DFT results

| Formula | Space group | Case | Theory | Result |
|---|---|---|---|---|
| K₂MgZr₂Se₆ (potassium magnesium zirconium selenide) | C2/m | - | r2SCAN+rVV10 | electron effective mass m* 0.90 m_0 |
| Cs₂Sn₂Sb₂Te | C2/m | - | r2SCAN+rVV10 | interband part of Im ε(ω) at a photon energy of 3 eV 7.6; interband part of Im ε(ω) at a photon energy of 5 eV 6.5 |
| EuMg5As4 | P-3m1 | 151Eu Mössbauer spectrum | DFT-r2SCAN | Eu Mössbauer isomer shift with respect to EuF₃ -11.2 mm/s; Eu quadrupole coupling constant -2.06 mm/s; V_zz at the Eu nucleus -1.64 ×10²¹ V/m²; Eu-site field-gradient asymmetry parameter 0.00 |
| monolayer MoTe₂ contacted by Os(0001) | - | - | r2SCAN+rVV10 | unrelaxed work of adhesion 1.487 J/m²; interface distance d 2.589 Å; contact work function 5.488 eV; E_vac(with sheet) − E_vac(without sheet) -1.133 eV |
| TiVN₂ (titanium vanadium nitride) | I4₁/amd | double counting: following, kelvin: 600 | PBEsol+DMFT at 600 K | proportion of states on the magnetic ions at the poorer edge of the DMFT band gap, defined as 0 if the gap is absent or set by a broad band 0.00 % |
| Tl-2212 (Tl-2212) | - | - | r2SCAN+U | computed smallest valence-to-conduction band separation at the same k-point 0.58 eV; bandgap calculated with spin–orbit coupling (SOC) 0.22 eV |
| Mo₂Fe₆P₃ (molybdenum iron phosphide) | Pmmn | - | DFT-r2SCAN | ρλ product along the least favorable axis 33.3 ×10⁻¹⁶ Ω m²; spin polarisation of the current -5 % |
| Sc₂TiO₅ (scandium titanium oxide) | Cmc2₁ | - | DD-RSH-CAM | computed energy band gap 6.55 eV |